Calculated properties

With r²SCAN, we obtain for H$_3$O$_5$LiS [#33] a nearest-neighbour H–O distance of 1.01 Å, a nearest-neighbour S–O distance of 1.46 Å and a nearest-neighbour Li–O distance of 1.91 Å.
Calculations on monoclinic arsenic telluride with r2SCAN+rVV10 yield a D$_{calc}$ of 6.04 g/cc, a formation energy ΔE$_{cp}$ relative to the most competing phases of -7 meV per atom and an E$_{coh}$ of 2.73 eV/atom. Experiment gives it a density of 6.25 g/cm³ (monoclinic) and a cohesive energy of 2.64 eV per atom (heats of formation).